First-principles data

Q: What does hybrid DFT (HSE06) give for Rb3NaMo2O8 [P-3m1, No. 164]?
A: The net moment per formula unit is 0.00 μB.

Task: estimate the DFT (r2SCAN) result for BaTi2P2 [I4/mmm].
Answer: net moment per formula unit 0.00 μB

Task: estimate the r2SCAN+rVV10 result for TiSe5 [Cmcm, No. 63].
Answer: net moment per formula unit 0.00 μB

Q: What does DFT (r2SCAN) give for Sr2PdGa3 [P6/mmm, No. 191]?
A: The net moment per formula unit is 0.00 μB.

Q: What does r2SCAN+U give for Sr4Mn3O10 [I4/mmm]?
A: The net moment per formula unit is 0.00 μB.

Task: estimate the r2SCAN+rVV10 result for TmAgTe2 [P63mc] (remark: 4f moments left out).
Answer: net moment per formula unit 0.00 μB

Task: estimate the DFT (r2SCAN) result for Mn2Pd4InSn [R-3m, No. 166].
Answer: net moment per formula unit 8.87 μB

Q: What does r2SCAN+D4 give for AgBiP2S6 [P-1, No. 2]?
A: The net moment per formula unit is 0.00 μB.

Q: What does DFT (r2SCAN) give for CoFCl [P21/m, No. 11] (remark: another spin order may be lower)?
A: The net moment per formula unit is 3.0 μB.

Task: estimate the DFT (PBE) result for Ta2RuCo [P4/mmm] (remark: not the ground state).
Answer: net moment per formula unit 1.65 μB

Task: estimate the hybrid DFT (HSE06) result for orthorhombic MgGeN2.
Answer: net moment per formula unit 0.00 μB

Task: estimate the DFT (r2SCAN) result for Rb2HgSn [Cmcm, No. 63].
Answer: net moment per formula unit 0.00 μB

Q: What does DFT-LDA give for RuCo4Ni [P3m1, No. 156] (remark: another spin order may be lower)?
A: The net moment per formula unit is 5.83 μB.

Task: estimate the DFT (r2SCAN) result for Zn2MnPd2O8 [C2/m, No. 12].
Answer: net moment per formula unit 0.00 μB

Q: What does DFT (r2SCAN) give for Ag27In4P [Pm-3m, No. 221]?
A: The net moment per formula unit is 0.00 μB.

Task: estimate the r2SCAN+rVV10 result for Ag2SiO3 [P212121, No. 19].
Answer: net moment per formula unit 0.00 μB

Q: What does r2SCAN+rVV10 give for TlZr4Te5 [P63/mmc, No. 194]?
A: The net moment per formula unit is 0.00 μB.

Task: estimate the r2SCAN+U result for AgCu2InF8 [I-4, No. 82].
Answer: net moment per formula unit 2.00 μB

Task: estimate the r2SCAN+rVV10 result for PbTeSe3 [Pnma, No. 62].
Answer: net moment per formula unit 0.00 μB

Q: What does r2SCAN+rVV10 give for Pb5Se4Cl2 [C2/m]?
A: The net moment per formula unit is 0.00 μB.

Task: estimate the DFT (PBEsol) result for SrMn2Sb2 [P-3m1] (remark: not the ground state).
Answer: net moment per formula unit 6.65 μB

Task: estimate the r2SCAN+rVV10 result for PbBrF [Pnma, No. 62].
Answer: net moment per formula unit 0.00 μB

Task: estimate the DFT (r2SCAN) result for ScOI [Pmmn].
Answer: net moment per formula unit 0.00 μB

Q: What does PBE0 give for alpha-NiS [P63/mmc] (remark: in its own antiferromagnetic order)?
A: The net moment per formula unit is 0.00 μB.

Task: estimate the DFT (r2SCAN) result for Li6LaAs3 [P2/c].
Answer: net moment per formula unit 0.00 μB

Task: estimate the r2SCAN+rVV10 result for CuCd2AlTe4 [I-42m, No. 121].
Answer: net moment per formula unit 0.00 μB

Task: estimate the r2SCAN+rVV10 result for Sr2AuBi [Fm-3m].
Answer: net moment per formula unit 0.00 μB

Task: estimate the DFT-LDA result for Ta2MnFeIr2Al2 [P-4m2] (remark: another spin order may be lower).
Answer: net moment per formula unit 0.93 μB

Task: estimate the DFT (r2SCAN) result for ScInPb2 [P4/mmm].
Answer: net moment per formula unit 0.00 μB

Task: estimate the vdW-DF-cx result for BiSn2Te3 [Cmcm, No. 63].
Answer: net moment per formula unit 0.00 μB

Task: estimate the r2SCAN0 result for GdNi [Cmcm, No. 63] (remark: in its own antiferromagnetic order).
Answer: net moment per formula unit 0.00 μB

Q: What does r2SCAN+rVV10 give for CuGa3P2Se2 [Fmm2, No. 42]?
A: The net moment per formula unit is 0.00 μB.